First-principles data

Formula, Symmetry, Functional, Remark, Result
Bi2CoSnO6, P21, r2SCAN+U+rVV10, -, unit cell volume (20 atoms) 258.0 Å³
CrVO5, C2, DFT (r2SCAN), -, unit cell volume (Z = 2) 177.5 Å³
TaNi3, Pmmn, PET-OMat-S (machine-learned potential), -, unit cell volume 98.26 Å³; number of formula units Z 2; volume per atom 12.28 Å³
ZrGe5O3, P31m, SevenNet-0 (machine-learned potential), doubtful: it relaxed to a cell whose proportions differ from the given one's by over 8%, unit cell volume 143.8 Å³; number of formula units Z 1; volume per atom 15.98 Å³
In6Se7, P21/m, DFT (r2SCAN), -, unit cell volume 686.1 Å³; number of atoms in the cell 26
VCr3As4, P2/m, DFT (r2SCAN), -, unit cell volume 134.0 Å³; number of atoms in the cell 8
Sr3VO5, P4/ncc, r2SCAN+U, -, volume of the unit cell 560.5 Å³; number of atoms in the cell 36
V3Mo3N4, P4mm, PET-OMat-S (machine-learned potential), -, unit-cell volume (Z = 1) 105.1 Å³
Sr2Pt3InGa4, P-4m2, DFT (r2SCAN), -, unit cell volume 206.2 Å³; number of atoms in the cell 10
platinum disulphide, P-3m1, PBE+D3(BJ), -, unit cell volume 51.67 Å³; number of atoms in the cell 3
Re4S3Se2Te3, P3m1, PBE+D3(BJ), -, unit cell volume (12 atoms) 238.0 Å³
Cs2ReF7, C2/c, DFT (r2SCAN), -, unit-cell volume 740.4 Å³; number of atoms in the cell 40
SnTiPtSe6, P-31m, rev-vdW-DF2, -, unit-cell volume 418.0 Å³; number of atoms in the cell 18
Mg2Nb2Sc, I4/mmm, DFT (LDA), -, cell volume V (Z = 2) 189.7 Å³
KNaCeF6, P-3, DFT (r2SCAN), -, unit cell volume 257.0 Å³; number of formula units Z 2; volume per atom 14.28 Å³
CaFe3Tc4O12, Im-3, DFT (r2SCAN), -, volume of the conventional unit cell (Z = 2) 434.0 Å³